First-principles data

BaGeSb (space group P-6m2); r2SCAN+rVV10; V<sub>zz</sub> at the Ba nucleus: 0.18 ×10²¹ V/m²; EFG asymmetry (Ba): 0.00; Ba quadrupolar coupling constant C<sub>Q</sub> (absolute value): 1.04 MHz; highest pure quadrupole resonance frequency of barium: 0.521 MHz; V<sub>zz</sub> at the Ge nucleus: -12.3 ×10²¹ V/m²; EFG asymmetry (Ge): 0.00
BeBiCsS<sub>3</sub> (space group #11); r2SCAN+rVV10 shifted to the HSE06 gap; direct optical absorption onset E<sub>onset</sub> at 1 μm⁻¹: 2.92 eV; calculated absorption edge offset above E<sub>g</sub>: 0.33 eV; direct optical absorption onset E<sub>onset</sub> at 10 μm⁻¹: 3.60 eV; optical absorption coefficient for vertical transitions at a wavelength of 589 nm: 0.00 per μm; ideal solar cell efficiency for a 0.5 μm thick absorber with direct absorption only: 4.6 %
Au<sub>5</sub>GeMg<sub>6</sub> (space group #65); r2SCAN; C<sub>abs</sub>/V of a small sphere in water (400–700 nm): 8.1 μm²/μm³; C<sub>abs</sub>/V of a small sphere in water (700–1350 nm): 1.5 μm²/μm³
Ge<sub>2</sub>In<sub>3</sub>IrY<sub>3</sub> (space group #189); r2SCAN; density of states at the Fermi energy: 0.23 per eV per atom
ordered CsTaTe0.5S0.5Se2 (space group P1); rev-vdW-DF2; volume: 31.2 Å³ per atom
CdCu<sub>2</sub>SeSnTe<sub>3</sub> (space group #8); r2SCAN + SOC (remark: The undoped crystal's own electrons and holes change the coefficient by 10 μV/K or more up to 10¹⁹ per cm³ at 300 K, up to 10²⁰ at 600 K and up to 10²⁰ at 900 K, and the second set's often at heavier doping and lower temperature too. Those values, of which some even have their sign reversed, hang on the gap, and on giving electrons and holes the same relaxation time. r2SCAN usually makes a gap too narrow. HSE06 gives these bands a gap of 0.51 eV); intrinsic conductivity normalised by the relaxation time τ at room temperature: 0.51 ×10¹⁸ per Ω m s; intrinsic conductivity normalised by the relaxation time τ at 600 K: 1.9 ×10¹⁸ per Ω m s; intrinsic conductivity normalised by the relaxation time τ at 900 K: 4.0 ×10¹⁸ per Ω m s
SnGe2Te6 (space group C2/c); r2SCAN; calculated E<sub>g</sub>^dir: 0.623 eV
GeInS<sub>3</sub>(100) slab (space group #12), S-terminated, with S and InGe beneath, from the bulk band edges; HSE06; surface electron affinity (EA): 4.65 eV
Nb6VCr (space group I4/mmm); r2SCAN + SOC; orbital contribution to the V magnetic moment with spins oriented along the c axis: -0.036 μ_B; orbital contribution to the Cr magnetic moment with spins oriented along the c axis: -0.034 μ_B; orbital magnetic moment of chromium with spins along the a axis: -0.035 μ_B
Ru<sub>2</sub>TaZn (space group #123); r2SCAN; volume: 14.5 Å³ per atom
Gd<sub>2</sub>GeO<sub>5</sub> (space group #15); r2SCAN; root mean square displacement (RMSD) of O along the crystallographic a axis at 298 K: 0.099 Å; rms displacement u<sub>rms</sub> of O along [010] at T = 298 K: 0.100 Å; √⟨u_c²⟩ of O at 298 K: 0.103 Å
Ni2BiSbO8 (space group Imm2); vdW-DF-C09; magnetic moment per atom: 0.15 μB/atom
Ca<sub>3</sub>InZn<sub>3</sub> (space group #12); r2SCAN; real permittivity ε′ at 633 nm: -11; Im(ε) at 633 nm: 11
AlBaCuPd (space group #160); r2SCAN; width of the hyperbolic region: 0.00 eV; average imaginary part of the interband relative permittivity (800–2500 nm): 17
CoO<sub>4</sub>Te (space group #14); r2SCAN+U; ΔE<sub>f</sub>: -1.26 eV per atom
ScAgSn2 (space group P4/mmm); r2SCAN; absorptive part of the interband relative permittivity at 3 eV: 14; absorptive part of the interband relative permittivity at 5 eV: 8.0